Laboratory data

| formula | volume of the conventional unit cell [Å³], lab-measured |
|---|---|
| YAsO4 (chernovite, I41/amd, 24 atoms per cell, single crystal) | 310.8 |
| Li6CoO4 (P42/nmc, Z = 2) | 198.8 |